Calculated properties

Within mBEEF, L10 PtPd (space group P4/mmm) is found to have a unit-cell volume of 29.51 Å³ and a number of formula units Z of 1. Tl$_{3}$Zn$_{2}$SnF$_{9}$ (space group P$\bar{3}$m1, #164) was studied in r²SCAN, where its unit-cell volume (Z = 1) equals 237.9 Å³. CuGa$_{2}$AsS$_{2}$ (space group I$\bar{4}$m2, #119) was studied in r²SCAN, where its unit-cell volume (12 atoms) equals 239.6 Å³. Within r²SCAN+rVV10, NiGe$_{2}$ (space group Pnnm, #58) is found to have a unit-cell volume (6 atoms) of 90.98 Å³. Within MACE-MPA-0 (machine-learned potential), NbO$_{2}$ (space group C2/m, #12) is found to have a unit-cell volume (Z = 8) of 337.0 Å³. Within PBEsol, RbSmS2 (space group R-3m) is found to have a unit-cell volume (hexagonal axes) of 333.3 Å³ and a number of atoms in the cell of 12. LiPdH$_{3}$ (space group Pm$\bar{3}$m, #221) was studied in PBE, where its unit-cell volume equals 43.00 Å³ and its number of formula units Z equals 1. Within PBEsol, antifluorite K$_{2}$Se is found to have a unit-cell volume (12 atoms) of 436.4 Å³ and a volume per atom of 36.36 Å³. UGeO4 (space group I41/amd) was studied in SevenNet-l3i5 (machine-learned potential), where its unit-cell volume equals 334.3 Å³ and its number of formula units Z equals 4. CsKNiF$_{6}$ (space group F$\bar{4}$3m, #216) was studied in PET-OMAD-S+D3(BJ) (machine-learned potential), where its unit-cell volume (Z = 4) equals 597.1 Å³ and its volume per atom equals 16.59 Å³. Rb$_{2}$NaRhCl$_{6}$ (space group P$\bar{3}$m1, #164) was studied in HSE06, where its unit-cell volume equals 295.1 Å³ and its number of formula units Z equals 1. NaTl-type LiAl was studied in PBEsol, where its unit-cell volume equals 256.3 Å³ and its number of formula units Z equals 8.